Computed values

Calculations on Sn4SiGe3 in Cm (+0.5% uniaxial strain along [001]) with PBEsol yield a lowest optical-branch frequency at the BZ center (negative for an imaginary mode) of 36.13 1/cm.
With r²SCAN, we obtain for Na₄Al₃Si₃O₁₂ in #218 (at T = 300 K) a frequency below which phonons contribute 50% of κL of 44 1/cm and a frequency below which phonons contribute 90% of κL of 152 1/cm.
Calculations on BaSc₄Si₅O₁₇ in #11 with r²SCAN yield a mean Ba Bader volume of 23.7 Å³, a mean Sc Bader volume of 8.8 Å³, a mean Si Bader volume of 2.7 Å³ and a mean O Bader volume of 14.9 Å³.
Calculations on YScTeS in #160 with r²SCAN yield a principal component of the electric field gradient at the yttrium site of 0.01 ×10²¹ V/m², a principal component of the electric field gradient at the scandium site of -0.07 ×10²¹ V/m², an EFG asymmetry parameter η at the Sc site of 0.00, a magnitude of e²qQ/h at the Sc site of 0.390 MHz, a highest zero-field quadrupole resonance frequency of the Sc nuclei of 0.084 MHz and a principal component of the electric field gradient at the tellurium site of 6.95 ×10²¹ V/m².
Calculations on orthorhombic CaZrO3 in Pnma with r²SCAN (remark: without LO-TO splitting) yield a highest Γ-point phonon frequency of 770 1/cm.
Calculations on p-type carriers in C15b MgCu₄Sn with r2SCAN+SOC (remark: The undoped crystal's own electrons and holes change the coefficient by 10 μV/K or more up to 10²¹ per cm³ at 300 K, up to 10²¹ at 600 K and up to 10²¹ at 900 K, and the second set's often at heavier doping and lower temperature too. Those values hang on the overlap, and on giving electrons and holes the same relaxation time. r2SCAN can close a real gap. HSE06 gives these bands no gap) yield a S at carrier concentration 1e+18 cm⁻³ and T = 900 K of 17 uV/K, a S at carrier concentration 1e+19 cm⁻³ and T = 900 K of 17 uV/K, a S at carrier concentration 1e+20 cm⁻³ and T = 900 K of 18 uV/K and a S at carrier concentration 1e+21 cm⁻³ and T = 900 K of 23 uV/K.
Calculations on BaRuF₆ in #166 with r2SCAN and HSE06 (remark: has imaginary modes) yield a clamped-ion dielectric permittivity ε(∞) of 2.57, a refr. index of 1.60, a birefringence Δn of 0.048, a reflectivity below the band gap of 0.054, an electronic polarizability of 9.57 Å³ per formula unit and a wavenumber of the highest-lying longitudinal polar phonon of 646 1/cm.
With r²SCAN, we obtain for ScFe₆Ge₄ in #166 a shear modulus G of 70.8 GPa, a modulus of elasticity in tension of 182 GPa, a Poisson's ratio σ of 0.28, a mass density of 7.44 g/cm^3, a bulk modulus under hydrostatic loading of 140 GPa and an AU of 1.1.
Calculations on Na3Sc2TiSe6 in P-3m1 (double counting: fixed, bands: pbesol, kelvin: 600) with PBEsol+DMFT at 600 K with a fixed double counting, paramagnetic yield a band gap of the paramagnetic state from DMFT of 0.0 eV, a DMFT mass enhancement 1/Z of 1.99, a DMFT Sommerfeld coefficient per mole of formula units of 27.2 mJ/(mol K²), a max. long-lived local moment mz (DMFT, PM phase) of 0.75 μ_B and a largest instantaneous local magnetic moment along one axis from DMFT of 1.58 μ_B.
Calculations on IrPtZn4Si2 in P-6m2 with r²SCAN yield a 3p orbital population per Si atom (occupied states) of 3.4 and a silicon 3p band centre (filled states only, Fermi level at zero) of -4.78 eV.
Calculations on Sr₄Pd₂LiCuAs₄ in #44 with PBEsol yield a V/N of 22.9 Å³/atom.
With AK13, we obtain for RaMnTeO6 in P312 (at 6 GPa) a mh* (harmonic average over directions) of 2.667 mₑ and a largest atomic spin magnetic moment of 2.902 μ_B.